First-principles data

1. Sr3BN3 (P4/mmm), holes: r²SCAN with spin–orbit coupling (remark: The undoped crystal's own electrons and holes change the coefficient by 10 μV/K or more up to 10¹⁸ per cm³ at 900 K, and the second set's often at heavier doping and lower temperature too. Those values hang on the gap, and on giving electrons and holes the same relaxation time. r2SCAN usually makes a gap too narrow. HSE06 gives these bands a gap of 1.30 eV) thermopower S with 1e+18 carriers/cm³ at 300 K 562 μV/K, thermopower S with 1e+19 carriers/cm³ at 300 K 365 μV/K, thermopower S with 1e+20 carriers/cm³ at 300 K 183 μV/K, thermopower S with 1e+21 carriers/cm³ at 300 K 41 μV/K
2. YF3 (P-3c1), electrons: HSE06 with spin–orbit coupling (remark: The electrons are so heavy that they may hop rather than move in bands, which the calculation assumes) thermopower S with 1e+18 carriers/cm³ at 300 K -793 μV/K, thermopower S with 1e+19 carriers/cm³ at 300 K -595 μV/K, thermopower S with 1e+20 carriers/cm³ at 300 K -396 μV/K, thermopower S with 1e+21 carriers/cm³ at 300 K -197 μV/K
3. LaAl₃(BO₃)₄ (R32), p-type conduction: r²SCAN with spin–orbit coupling thermopower S with 1e+18 carriers/cm³ at 300 K 574 μV/K, thermopower S with 1e+19 carriers/cm³ at 300 K 377 μV/K, thermopower S with 1e+20 carriers/cm³ at 300 K 194 μV/K, thermopower S with 1e+21 carriers/cm³ at 300 K 78 μV/K
4. YSb₃S₆ (P2₁/m), p-type conduction: HSE06 with spin–orbit coupling thermopower S with 1e+18 carriers/cm³ at 300 K 550 μV/K, thermopower S with 1e+19 carriers/cm³ at 300 K 352 μV/K, thermopower S with 1e+20 carriers/cm³ at 300 K 162 μV/K
5. Na3POS3 (Cmc21), holes: HSE06 with spin–orbit coupling (remark: The holes are so heavy that they may hop rather than move in bands, which the calculation assumes) thermopower S with 1e+18 carriers/cm³ at 300 K 709 μV/K, thermopower S with 1e+19 carriers/cm³ at 300 K 511 μV/K, thermopower S with 1e+20 carriers/cm³ at 300 K 316 μV/K, thermopower S with 1e+21 carriers/cm³ at 300 K 138 μV/K
6. C12H6N4O2Zn (Pc), electrons: r²SCAN with spin–orbit coupling (remark: The electrons are so heavy that they may hop rather than move in bands, which the calculation assumes) thermopower S with 1e+18 carriers/cm³ at 300 K -710 μV/K, thermopower S with 1e+19 carriers/cm³ at 300 K -512 μV/K, thermopower S with 1e+20 carriers/cm³ at 300 K -312 μV/K, thermopower S with 1e+21 carriers/cm³ at 300 K -106 μV/K
7. TbRhSi₃ (I4mm), conduction electrons: HSE06 thermopower S with 1e+18 carriers/cm³ at 300 K 2 μV/K, thermopower S with 1e+19 carriers/cm³ at 300 K 2 μV/K, thermopower S with 1e+20 carriers/cm³ at 300 K 2 μV/K, thermopower S with 1e+21 carriers/cm³ at 300 K 3 μV/K
8. Ag₂ZnSiO₄ (I4̄), conduction electrons: r²SCAN with spin–orbit coupling (remark: The undoped crystal's own electrons and holes change the coefficient by 10 μV/K or more up to 10¹⁸ per cm³ at 900 K, and the second set's often at heavier doping and lower temperature too. Those values hang on the gap, and on giving electrons and holes the same relaxation time. r2SCAN usually makes a gap too narrow. HSE06 gives these bands a gap of 2.06 eV) thermopower S with 1e+18 carriers/cm³ at 300 K -352 μV/K, thermopower S with 1e+19 carriers/cm³ at 300 K -167 μV/K, thermopower S with 1e+20 carriers/cm³ at 300 K -48 μV/K
9. C6H4CdN4S2 (P21/m), electrons: HSE06 with spin–orbit coupling thermopower S with 1e+18 carriers/cm³ at 300 K -707 μV/K, thermopower S with 1e+19 carriers/cm³ at 300 K -509 μV/K, thermopower S with 1e+20 carriers/cm³ at 300 K -311 μV/K, thermopower S with 1e+21 carriers/cm³ at 300 K -118 μV/K
10. TlAs₂O₆ (P3̄1m), p-type conduction: r²SCAN with spin–orbit coupling thermopower S with 1e+18 carriers/cm³ at 300 K 678 μV/K, thermopower S with 1e+19 carriers/cm³ at 300 K 481 μV/K, thermopower S with 1e+20 carriers/cm³ at 300 K 288 μV/K, thermopower S with 1e+21 carriers/cm³ at 300 K 126 μV/K
11. lead orthosilicate (P1̄), p-type conduction: r²SCAN with spin–orbit coupling thermopower S with 1e+18 carriers/cm³ at 300 K 583 μV/K, thermopower S with 1e+19 carriers/cm³ at 300 K 386 μV/K, thermopower S with 1e+20 carriers/cm³ at 300 K 196 μV/K, thermopower S with 1e+21 carriers/cm³ at 300 K 60 μV/K
12. CaCu₂O₂ (I4₁/amd), conduction electrons: HSE06 with spin–orbit coupling thermopower S with 1e+18 carriers/cm³ at 300 K -333 μV/K, thermopower S with 1e+19 carriers/cm³ at 300 K -153 μV/K, thermopower S with 1e+20 carriers/cm³ at 300 K -45 μV/K
13. KScS₂ (R3̄m), conduction electrons: r²SCAN with spin–orbit coupling thermopower S with 1e+18 carriers/cm³ at 300 K -580 μV/K, thermopower S with 1e+19 carriers/cm³ at 300 K -382 μV/K, thermopower S with 1e+20 carriers/cm³ at 300 K -194 μV/K, thermopower S with 1e+21 carriers/cm³ at 300 K -61 μV/K
14. YGeF7 (P21), holes: HSE06 with spin–orbit coupling (remark: The holes are so heavy that they may hop rather than move in bands, which the calculation assumes) thermopower S with 1e+18 carriers/cm³ at 300 K 769 μV/K, thermopower S with 1e+19 carriers/cm³ at 300 K 571 μV/K, thermopower S with 1e+20 carriers/cm³ at 300 K 372 μV/K, thermopower S with 1e+21 carriers/cm³ at 300 K 168 μV/K
15. AuGaSe₂ (P4₂/m), p-type conduction: HSE06 with spin–orbit coupling thermopower S with 1e+18 carriers/cm³ at 300 K 505 μV/K, thermopower S with 1e+19 carriers/cm³ at 300 K 309 μV/K, thermopower S with 1e+20 carriers/cm³ at 300 K 134 μV/K, thermopower S with 1e+21 carriers/cm³ at 300 K 40 μV/K
16. AuTe₂I (Pmma), conduction electrons: r²SCAN with spin–orbit coupling (remark: The undoped crystal's own electrons and holes change the coefficient by 10 μV/K or more up to 10²⁰ per cm³ at 300 K, up to 10²¹ at 600 K and up to 10²¹ at 900 K, and the second set's often at heavier doping and lower temperature too. Those values, of which some even have their sign reversed, hang on the overlap, and on giving electrons and holes the same relaxation time. r2SCAN can close a real gap. HSE06 gives these bands no gap) thermopower S with 1e+18 carriers/cm³ at 300 K 1 μV/K, thermopower S with 1e+19 carriers/cm³ at 300 K 0 μV/K, thermopower S with 1e+20 carriers/cm³ at 300 K -6 μV/K, thermopower S with 1e+21 carriers/cm³ at 300 K -21 μV/K